Ti2NbMo5 (space group I4/mmm) was studied in AM05, where its density of states within about 0.4 eV of the Fermi level equals 1.015 states/eV per atom.

In the lab, HgS (cinnabar, P3121) shows a formation enthalpy of -13.9 kcal/mol (298 K). Within r2SCAN+rVV10, mercury(II) sulfide (HgS) (space group I4132) is found to have a formation energy of -0.09 eV/atom.

Within SCAN, CsCu2I3 (space group Cmcm) is found to have a calculated least direct gap of 2.30 eV.

In experiments on CeSn3 (Pm-3m), a = 4.721 Å (powder, 293 K, X-ray diffraction). Within optB88-vdW, CeSn3 (space group Pm-3m) is found to have a lattice constant a of 4.739 Å.